Simulation summary

monoclinic K2Ge2Se5 (P2_1/c) / r2SCAN meta-GGA / unit cell volume 2346 Å³ / number of atoms in the cell 72